{"formula": "SrPt2SbAs", "sg": "P4/nmm, no. 129", "xc": "DFT (r2SCAN)", "EFG tensor eigenvalue Vzz for Sr [×10²¹ V/m²]": -1.01, "EFG asymmetry (Sr)": 0.00, "size of the Sr NMR quadrupolar coupling CQ [MHz]": 7.45, "frequency of the uppermost Sr NQR line [MHz]": 1.24, "EFG tensor eigenvalue Vzz for Sb [×10²¹ V/m²]": 2.55, "EFG asymmetry (Sb)": 0.00}
{"formula": "CuVF6", "sg": "I4/mmm", "xc": "DFT (r2SCAN)", "EFG tensor eigenvalue Vzz for Cu [×10²¹ V/m²]": -22.9, "EFG asymmetry (Cu)": 0.00, "size of the Cu NMR quadrupolar coupling CQ [MHz]": 122, "frequency of the uppermost Cu NQR line [MHz]": 61.0, "EFG tensor eigenvalue Vzz for V [×10²¹ V/m²]": 4.25, "EFG asymmetry (V)": 0.00}
{"formula": "Tl2ZnSnS4", "sg": "I-42m", "xc": "r²SCAN+rVV10", "EFG tensor eigenvalue Vzz for Sn [×10²¹ V/m²]": -5.32, "EFG asymmetry (Sn)": 0.00, "EFG tensor eigenvalue Vzz for S [×10²¹ V/m²]": 11.4, "EFG asymmetry (S)": 0.37, "size of the S NMR quadrupolar coupling CQ [MHz]": 19.0, "frequency of the uppermost S NQR line [MHz]": 9.74}
{"formula": "Rb2TiI4Cl2", "sg": "C2/m", "xc": "r²SCAN+rVV10", "EFG tensor eigenvalue Vzz for Rb [×10²¹ V/m²]": -0.79, "EFG asymmetry (Rb)": 0.71, "size of the Rb NMR quadrupolar coupling CQ [MHz]": 2.57, "frequency of the uppermost Rb NQR line [MHz]": 1.39, "EFG tensor eigenvalue Vzz for Ti [×10²¹ V/m²]": -5.10, "EFG asymmetry (Ti)": 0.11}
{"formula": "Ti5CrIr4", "sg": "P4/mmm, no. 123", "xc": "DFT (r2SCAN)", "EFG tensor eigenvalue Vzz for Cr [×10²¹ V/m²]": 3.76, "EFG asymmetry (Cr)": 0.00, "size of the Cr NMR quadrupolar coupling CQ [MHz]": 13.6, "frequency of the uppermost Cr NQR line [MHz]": 6.82}
{"formula": "Hf5Ga", "sg": "Cmmm, no. 65", "xc": "DFT (r2SCAN)", "EFG tensor eigenvalue Vzz for Ga [×10²¹ V/m²]": 2.66, "EFG asymmetry (Ga)": 0.13, "size of the Ga NMR quadrupolar coupling CQ [MHz]": 11.0, "frequency of the uppermost Ga NQR line [MHz]": 5.51}
{"formula": "KSnBi", "sg": "P63mc, no. 186", "xc": "r²SCAN+rVV10", "EFG tensor eigenvalue Vzz for Bi [×10²¹ V/m²]": -24.9, "EFG asymmetry (Bi)": 0.00, "size of the Bi NMR quadrupolar coupling CQ [MHz]": 254, "frequency of the uppermost Bi NQR line [MHz]": 42.3}
{"formula": "ScZr2Co9", "sg": "R-3m, no. 166", "xc": "DFT (r2SCAN)", "EFG tensor eigenvalue Vzz for Sc [×10²¹ V/m²]": 3.02, "EFG asymmetry (Sc)": 0.00, "size of the Sc NMR quadrupolar coupling CQ [MHz]": 16.1, "frequency of the uppermost Sc NQR line [MHz]": 3.45, "EFG tensor eigenvalue Vzz for Zr [×10²¹ V/m²]": 2.52, "EFG asymmetry (Zr)": 0.00}
{"formula": "FeV2O6", "sg": "C2/c, no. 15", "xc": "r²SCAN+U", "EFG tensor eigenvalue Vzz for Fe [×10²¹ V/m²]": 18.8, "EFG asymmetry (Fe)": 0.30, "EFG tensor eigenvalue Vzz for V [×10²¹ V/m²]": -3.92, "EFG asymmetry (V)": 0.30, "size of the V NMR quadrupolar coupling CQ [MHz]": 4.93, "frequency of the uppermost V NQR line [MHz]": 1.05}
{"formula": "KAcTe2", "sg": "R-3m, no. 166", "xc": "r²SCAN+rVV10", "EFG tensor eigenvalue Vzz for K [×10²¹ V/m²]": -0.38, "EFG asymmetry (K)": 0.00, "size of the K NMR quadrupolar coupling CQ [MHz]": 0.555, "frequency of the uppermost K NQR line [MHz]": 0.278, "EFG tensor eigenvalue Vzz for Ac [×10²¹ V/m²]": 4.22, "EFG asymmetry (Ac)": 0.00}
{"formula": "Ba2BeSb2", "sg": "Ibam", "xc": "r²SCAN+rVV10", "EFG tensor eigenvalue Vzz for Ba [×10²¹ V/m²]": -4.16, "EFG asymmetry (Ba)": 0.83, "size of the Ba NMR quadrupolar coupling CQ [MHz]": 23.7, "frequency of the uppermost Ba NQR line [MHz]": 13.2, "EFG tensor eigenvalue Vzz for Be [×10²¹ V/m²]": 0.045, "EFG asymmetry (Be)": 0.05}
{"formula": "CsFeBP3O11", "sg": "Pnma, no. 62", "xc": "r²SCAN+U", "EFG tensor eigenvalue Vzz for B [×10²¹ V/m²]": -0.22, "EFG asymmetry (B)": 0.76, "size of the B NMR quadrupolar coupling CQ [MHz]": 0.215, "frequency of the uppermost B NQR line [MHz]": 0.118}
{"formula": "C8H4IMnO3", "sg": "P212121, no. 19", "xc": "r²SCAN+rVV10", "EFG tensor eigenvalue Vzz for Mn [×10²¹ V/m²]": 7.59, "EFG asymmetry (Mn)": 0.02, "size of the Mn NMR quadrupolar coupling CQ [MHz]": 60.6, "frequency of the uppermost Mn NQR line [MHz]": 18.2, "EFG tensor eigenvalue Vzz for I [×10²¹ V/m²]": 120, "EFG asymmetry (I)": 0.04}
{"formula": "C18H12N2NiO4", "sg": "C2/m, no. 12", "xc": "r²SCAN+rVV10", "EFG tensor eigenvalue Vzz for Ni [×10²¹ V/m²]": -4.70, "EFG asymmetry (Ni)": 0.27, "size of the Ni NMR quadrupolar coupling CQ [MHz]": 18.4, "frequency of the uppermost Ni NQR line [MHz]": 9.32}
{"formula": "Ce2SnS5", "sg": "Pbam, no. 55", "xc": "DFT (r2SCAN)", "EFG tensor eigenvalue Vzz for Sn [×10²¹ V/m²]": 3.41, "EFG asymmetry (Sn)": 0.17}
{"formula": "Pt5PbSi", "sg": "P4/mmm, no. 123", "xc": "DFT (r2SCAN)", "EFG tensor eigenvalue Vzz for Pb [×10²¹ V/m²]": 13.7, "EFG asymmetry (Pb)": 0.00, "EFG asymmetry (Si)": 0.00}
{"formula": "C12H11ClN2O3", "sg": "P21, no. 4", "xc": "r²SCAN+rVV10", "EFG tensor eigenvalue Vzz for Cl [×10²¹ V/m²]": 34.8, "EFG asymmetry (Cl)": 0.11, "size of the Cl NMR quadrupolar coupling CQ [MHz]": 68.7, "frequency of the uppermost Cl NQR line [MHz]": 34.4}
{"formula": "AgBiMoO5", "sg": "C2/c", "xc": "DFT (r2SCAN)", "EFG tensor eigenvalue Vzz for Mo [×10²¹ V/m²]": -0.73, "EFG asymmetry (Mo)": 0.63, "size of the Mo NMR quadrupolar coupling CQ [MHz]": 0.391, "frequency of the uppermost Mo NQR line [MHz]": 0.110}
{"formula": "Cs2MnVS4", "sg": "Fddd, no. 70", "xc": "r²SCAN+rVV10", "EFG tensor eigenvalue Vzz for S [×10²¹ V/m²]": 0.69, "EFG asymmetry (S)": 0.29, "size of the S NMR quadrupolar coupling CQ [MHz]": 1.15, "frequency of the uppermost S NQR line [MHz]": 0.585}
{"formula": "Ba2AlGe", "sg": "Amm2, no. 38", "xc": "DFT (r2SCAN)", "EFG tensor eigenvalue Vzz for Al [×10²¹ V/m²]": 1.48, "EFG asymmetry (Al)": 0.69, "size of the Al NMR quadrupolar coupling CQ [MHz]": 5.25, "frequency of the uppermost Al NQR line [MHz]": 1.46, "EFG tensor eigenvalue Vzz for Ge [×10²¹ V/m²]": -3.11, "EFG asymmetry (Ge)": 0.68}
{"formula": "KMnInBr4", "sg": "P21/m", "xc": "r²SCAN+U+rVV10", "EFG tensor eigenvalue Vzz for K [×10²¹ V/m²]": -0.83, "EFG asymmetry (K)": 0.96, "size of the K NMR quadrupolar coupling CQ [MHz]": 1.21, "frequency of the uppermost K NQR line [MHz]": 0.693, "EFG tensor eigenvalue Vzz for Mn [×10²¹ V/m²]": 1.52, "EFG asymmetry (Mn)": 0.42}
{"formula": "TaNbInC", "sg": "P-6m2, no. 187", "xc": "DFT (r2SCAN)", "EFG tensor eigenvalue Vzz for Ta [×10²¹ V/m²]": 11.1, "EFG asymmetry (Ta)": 0.00, "size of the Ta NMR quadrupolar coupling CQ [MHz]": 850, "frequency of the uppermost Ta NQR line [MHz]": 182, "EFG tensor eigenvalue Vzz for Nb [×10²¹ V/m²]": 4.06, "EFG asymmetry (Nb)": 0.00}
{"formula": "Y3Ir3Ga", "sg": "Cmcm, no. 63", "xc": "DFT (r2SCAN)", "EFG tensor eigenvalue Vzz for Ga [×10²¹ V/m²]": 14.1, "EFG asymmetry (Ga)": 0.37, "size of the Ga NMR quadrupolar coupling CQ [MHz]": 58.3, "frequency of the uppermost Ga NQR line [MHz]": 29.8}
{"formula": "NbPd6Cu", "sg": "P4/mmm, no. 123", "xc": "DFT (r2SCAN)", "EFG tensor eigenvalue Vzz for Nb [×10²¹ V/m²]": -3.97, "EFG asymmetry (Nb)": 0.00, "size of the Nb NMR quadrupolar coupling CQ [MHz]": 30.7, "frequency of the uppermost Nb NQR line [MHz]": 5.12, "EFG tensor eigenvalue Vzz for Cu [×10²¹ V/m²]": 0.83, "EFG asymmetry (Cu)": 0.00}